Simulation summary

We ran r²SCAN on NdEr3S6 (space group P2_1/m, monoclinic) and found that its mean longitudinal polar phonon is 37 meV.

When Zn2Ti3O8 (space group C2/m, monoclinic) is calculated with r²SCAN, the mean longitudinal polar phonon is 70 meV.

When AgCuIn2Te4 (space group I-4, tetragonal) is calculated with r²SCAN+rVV10 and r²SCAN, the mean longitudinal polar phonon is 20 meV.

We ran r²SCAN on BaSr4Au2O8 (space group I4/mmm, tetragonal) and found that its mean longitudinal polar phonon is 44 meV.

We ran r²SCAN+rVV10 and r²SCAN on ordered Cd0.5Zn0.5Te (space group P3m1, trigonal) and found that its mean longitudinal polar phonon is 23 meV.

When WTeO6 (space group R-3, rhombohedral) is calculated with r²SCAN, the mean longitudinal polar phonon is 79 meV.

When ordered MgTe0.5Se0.5 (space group R3m, rhombohedral) is calculated with r²SCAN+rVV10 and r²SCAN, the mean longitudinal polar phonon is 39 meV.

We ran r²SCAN on MgZn2MoN4 (space group I-42m, tetragonal) and found that its mean longitudinal polar phonon is 75 meV.